Simulation summary

Compound; Symmetry; Method; Net magnetic moment [μB per formula unit]
Ga2TeSe2; Cc; r²SCAN+rVV10; 0.00
SbBr4Cl; P-1; r²SCAN+D4; 0.00
1T-hafnium diselenide; P-3m1; optB86b-vdW; 0.00
MnCsP6O18; P-1; r²SCAN+U; 4.00
Ir13Ni3; Amm2; r2SCAN; 0.00
Ti2Si; I4/mmm; PBEsol; 0.00
BeTiP; P63/mmc; r2SCAN; 0.00
Zn2PtTi; Fm-3m; r²SCAN+rVV10; 0.00